HSE06 + spin-orbit coupling predicts that electron carriers in SnN2H4F2 in C2/m has a S (600 K, doping 1e+18 cm⁻³) of -475 uV/K, a S (600 K, doping 1e+19 cm⁻³) of -280 uV/K and a S (600 K, doping 1e+20 cm⁻³) of -111 uV/K.
r2SCAN gives YP3O9 (yttrium metaphosphate) in C2221 an energy above the convex hull of 11 meV atom⁻¹, a cohesive energy per atom of 5.79 eV/atom and a ρ of 3.29 g cm⁻³.
r2SCAN gives La4ZnMgN4 in Cmmm a density of states within about 0.4 eV of the Fermi energy of 0.322 states/eV per atom and a maximum phonon frequency at Γ (simulation cell) of 468.2 cm-1.
r2SCAN predicts that a UGeS(001) slab in P4/nmm (top layer S, then U) has an out-of-plane displacement of outer sulfur atoms (positive away from the slab centre) of 0.04 Å.
r2SCAN+rVV10 predicts that C14H6Ag2N2O10U in P-1 has a mean Bader atomic volume of silver of 20.3 Å³, a mean Bader atomic volume of uranium of 15.0 Å³, a mean Bader atomic volume of carbon of 8.2 Å³, a mean Bader atomic volume of oxygen of 15.4 Å³, a mean Bader atomic volume of nitrogen of 13.1 Å³ and a mean Bader atomic volume of hydrogen of 5.7 Å³.
r2SCAN+U gives VTa2O6 in P-31m a computed band gap E_g of 1.64 eV.
r2SCAN+U gives pyrochlore In2Mn2O7 an average manganese spin moment with its induced spin polarisation included of 3 μB.
r2SCAN predicts that Ni4CuSn in C2/m (remark: metallic, and in good metals electrons carry most of the heat) has a K/G of 2.95, a longitudinal speed of sound of 5.32 km s⁻¹, a shear-wave speed c_s of 2.57 km s⁻¹, an average sound velocity of 2.89 km s⁻¹, a Debye temperature θ_D of 375 K and a minimum phonon thermal conductivity of 1.1 W/mK.